First-principles data

Crystal  Space group  Theory  Result
Ga<sub>6</sub>P<sub>2</sub>As<sub>3</sub>Sb  P-4m2  GFN1-xTB (tight binding)  volume of the conventional unit cell 291.1 Å³; number of formula units Z 1
PbCuAsO<sub>4</sub>  P-1  DFT-PBEsol  volume of the conventional unit cell (Z = 2) 211.4 Å³
Ba3AlN3  C2/m  hybrid DFT (HSE06)  volume of the conventional unit cell (28 atoms) 540.4 Å³
EuHfRh2  P4/mmm  DFT (r2SCAN)  volume of the conventional unit cell 77.16 Å³; number of atoms in the cell 4
ZnAg<sub>3</sub>  Pm-3m  AM05  volume of the conventional unit cell (Z = 1) 64.08 Å³
Ti<sub>3</sub>Br<sub>2</sub>Cl<sub>4</sub>  P3m1  HSE06+D3  volume of the conventional unit cell (Z = 1) 185.4 Å³
ordered Si<sub>0.125</sub>Ge<sub>0.875</sub>  P-43m  GFN1-xTB (tight binding)  volume of the conventional unit cell (8 atoms) 192.3 Å³; volume per atom 24.04 Å³
bismuth telluride  R-3m  DFT (LDA)  volume of the conventional unit cell (hexagonal axes, Z = 3) 497.5 Å³
NpS<sub>2</sub>  Fm-3m  DFT (r2SCAN)  volume of the conventional unit cell (12 atoms) 273.8 Å³; volume per atom 22.82 Å³
Ir<sub>5</sub>V  Cmmm  MACE-MPA-0 (machine-learned potential)  volume of the conventional unit cell 171.3 Å³; number of atoms in the cell 12
Ni<sub>2</sub>Cu<sub>2</sub>Pd<sub>4</sub>Mn  Imm2  DFT (r2SCAN)  volume of the conventional unit cell 237.8 Å³; number of atoms in the cell 18
V3N2  R-3  DFT-PBE  volume of the conventional unit cell (hexagonal axes) 299.1 Å³; number of atoms in the cell 30
C<sub>8</sub>H<sub>15</sub>F<sub>3</sub>N<sub>4</sub>O<sub>4</sub>  P2<sub>1</sub>  r2SCAN+rVV10  volume of the conventional unit cell (Z = 2) 588.9 Å³
Ca2LaAuF8  I4/mmm  DFT (r2SCAN)  volume of the conventional unit cell 355.2 Å³; number of atoms in the cell 24
TiSi<sub>6</sub>C<sub>7</sub>  R3m  PET-OMat-S (machine-learned potential)  volume of the conventional unit cell (hexagonal axes) 457.2 Å³; number of formula units Z 3; volume per atom 10.88 Å³
NbTiPb<sub>2</sub>O<sub>6</sub>  P4/mmm  DFT (r2SCAN)  volume of the conventional unit cell (10 atoms) 128.1 Å³